Computed values

orthorhombic Cu4Si4Tb3 in Immm, #71; r²SCAN; unit cell volume: 369.4 Å³; number of atoms in the cell: 22; volume per atom: 16.79 Å³
monoclinic Ba6Co6O17 in Cm, #8; r2SCAN+U; unit cell volume: 805.6 Å³; number of atoms in the cell: 58; volume per atom: 13.89 Å³
rhombohedral Al5BN6 in R3, #146; r²SCAN; unit cell volume (hexagonal axes): 344.4 Å³; number of formula units Z: 3
monoclinic Si5TiW3 in Cm, #8; r²SCAN; unit cell volume: 255.9 Å³; number of formula units Z: 2
tetragonal Br2CdO2Zr in P4mm, #99; PBE+D3(BJ); unit cell volume: 114.3 Å³; number of atoms in the cell: 6; volume per atom: 19.05 Å³
rhombohedral Cd3HgMgSe5 in R3m, #160; r²SCAN; unit cell volume (hexagonal axes, 30 atoms): 854.2 Å³
tetragonal GeHg2P4Si in I-4, #82; r²SCAN; unit cell volume: 348.0 Å³; number of atoms in the cell: 16; volume per atom: 21.75 Å³
tetragonal BaCoS2; GGA-PBEsol; unit cell volume: 161.0 Å³; number of atoms in the cell: 8
tetragonal Co4InPd5 in P4/mmm, #123; HSE (remark: doubtful: the cell isn't fully relaxed); unit cell volume: 146.4 Å³; number of formula units Z: 1
trigonal Au3Li4Na2Sn3 in P3m1, #156; r2SCAN+rVV10; unit cell volume (12 atoms): 220.2 Å³
monoclinic AsLiSe2 in Cc, #9; r²SCAN; unit cell volume (16 atoms): 361.0 Å³
Ba2Mn2O5 in P4/mmm; GGA-PBEsol (remark: not the ground state); unit cell volume (Z = 1): 122.0 Å³
monoclinic BeHo6S5 in C2/m, #12; r²SCAN; unit cell volume (Z = 2): 502.3 Å³
pyrochlore Cd2O7Sb2; PET-OMat-S+D3(BJ) (machine-learned potential); unit cell volume (88 atoms): 1118 Å³
cubic BAs in F-43m; GFN1-xTB (tight binding); unit cell volume (8 atoms): 104.5 Å³; volume per atom: 13.06 Å³
monoclinic GaRu4Y4 in C2/m, #12; HSE; unit cell volume: 383.6 Å³; number of formula units Z: 2
rhombohedral Cd2InO6Ta in R3, #146; HISS; unit cell volume (hexagonal axes, 30 atoms): 370.3 Å³
hexagonal Ge2NiSn3Y3 in P-62m, #189; r²SCAN; unit cell volume (9 atoms): 199.5 Å³
MnCoRuAl in F-43m; r²SCAN; unit cell volume (16 atoms): 201.6 Å³
monoclinic CdCs2O4Zn2 in C2/m, #12; HSE; unit cell volume: 320.0 Å³; number of formula units Z: 2
tetragonal Co2Ni3 in I4/mmm, #139; r²SCAN; unit cell volume: 106.5 Å³; number of formula units Z: 2
Tl2SrSnTe4 in I-42m; GGA-PBEsol; unit cell volume: 520.1 Å³; number of atoms in the cell: 16
hexagonal Co6PdRh in P-6m2, #187; GGA-PBEsol; unit cell volume: 91.59 Å³; number of atoms in the cell: 8
TiCo2Al2 in I4/mmm; EAM (force field) (remark: doubtful: it relaxed to a cell whose proportions differ from the given one's by over 8%); unit cell volume: 144.4 Å³; number of atoms in the cell: 10
Mg2Hg6SeSTe6 in Pm; GGA-PBEsol; unit cell volume: 512.5 Å³; number of atoms in the cell: 16
Ba3CaS4 in Cmmm; r2SCAN+rVV10; unit cell volume (16 atoms): 484.0 Å³; volume per atom: 30.25 Å³
monoclinic Fe2MnO10Sb2 in C2, #5; r2SCAN+U; unit cell volume (30 atoms): 320.4 Å³
Ti4Mn3Fe in P4/mmm; PET-OMat-S (machine-learned potential); unit cell volume (8 atoms): 105.7 Å³
rhombohedral O12PtY6 in R-3, #148; r²SCAN; unit cell volume (hexagonal axes, Z = 3): 770.1 Å³
L12 Ir3Zr in Pm-3m, #221; r²SCAN; unit cell volume (4 atoms): 61.85 Å³
tetragonal Co3IrSi4Zr2 in P-4m2, #115; SG4; unit cell volume (Z = 1): 137.0 Å³; volume per atom: 13.70 Å³
rhombohedral Sb2SiTe4 in R-3m, #166; HSE06+D3; unit cell volume (hexagonal axes): 590.7 Å³; number of atoms in the cell: 21